Calculated properties

tetragonal GaZnIr2 (space group P4/mmm) by HISS+SOC => cell volume V 53.85 Å³, number of atoms in the cell 4
tetragonal AuCuLa10 (space group I4/mmm) by r²SCAN => cell volume V 789.2 Å³, number of atoms in the cell 24
hexagonal AlCe3 (space group P63/mmc) by B3LYP => cell volume V 252.7 Å³, number of atoms in the cell 8
rhombohedral ordered TlGaSe1.5Te0.5 (space group R3m) by HSE06+D3(BJ) => cell volume V (hexagonal axes) 661.1 Å³, number of atoms in the cell 24
tetragonal SnZn2Se4 (space group I-42m) by MS1 => cell volume V 366.1 Å³, number of formula units Z 2
tetragonal Zr2MgN3Br (space group P4/mmm) by BLYP => cell volume V (Z = 1) 106.4 Å³, volume per atom 15.19 Å³
tetragonal Mn2V (space group I4/mmm) by PET-OMat-S (machine-learned potential) => cell volume V 69.32 Å³, number of atoms in the cell 6
In3AlGa2N6 (space group P31m) by GFN1-xTB (tight binding) => cell volume V (12 atoms) 179.1 Å³
tetragonal Al5RhMoW (space group P4/mmm) by r²SCAN => cell volume V (8 atoms) 118.4 Å³, volume per atom 14.80 Å³
orthorhombic SnGa2V5 (space group Fmmm) by GGA-PBE => cell volume V 953.0 Å³, number of formula units Z 8
hexagonal MoN (space group P63/mmc) by PET-OMat-S (machine-learned potential) => cell volume V (Z = 4) 80.72 Å³
Ca2Au2In (space group C2/c) by r²SCAN => cell volume V (20 atoms) 489.2 Å³
Cs6Na2MnW6O24·12H2O (space group R-3m) by r²SCAN+U+rVV10 => cell volume V (hexagonal axes, 225 atoms) 2916 Å³
Ti2CO (space group R-3m) by r²SCAN => cell volume V (hexagonal axes) 119.9 Å³, number of formula units Z 3, volume per atom 9.989 Å³
hexagonal Sr5BaO6 (space group P-62m) by DFT-LDA => cell volume V 199.3 Å³, number of formula units Z 1
tetragonal WTi2O6 (space group P-421m) by r²SCAN+U => cell volume V (Z = 8) 782.6 Å³
Cd3Be2Se4Te (space group R3m) by PET-OMat-S (machine-learned potential) => cell volume V (hexagonal axes, Z = 3) 775.2 Å³
orthorhombic Sn3InY2 (space group Cmmm) by r²SCAN => cell volume V 310.6 Å³, number of formula units Z 2, volume per atom 25.88 Å³
Co2B2O5 (space group P-1) by r²SCAN+U+rVV10 => cell volume V (18 atoms) 173.3 Å³
Sc4SiSe3 (space group I4/mmm) by r²SCAN => cell volume V 326.9 Å³, number of atoms in the cell 16
cubic ZnIrCoGe (space group F-43m) by r²SCAN => cell volume V (16 atoms) 207.5 Å³
tetragonal NbBa2LaO6 (space group P4/mmm) by GGA-PBE => cell volume V (Z = 1) 169.7 Å³, volume per atom 16.97 Å³
monoclinic PbSnSeTe (space group Pm) by rVV10 => cell volume V 260.7 Å³, number of formula units Z 2
chalcopyrite MgSiAs2 (space group I-42d) by r²SCAN => cell volume V 374.2 Å³, number of formula units Z 4